DFT-r2SCAN gives tetragonal Tm<sub>2</sub>Mn<sub>3</sub>Si<sub>5</sub> (space group P4/mnc, no. 128) an electronic DOS at the Fermi energy of 0.42 per eV per atom. DFT-r2SCAN predicts that tetragonal NbAgGa<sub>2</sub> (space group P4/mmm, no. 123) has an electronic DOS at the Fermi energy of 0.23 per eV per atom.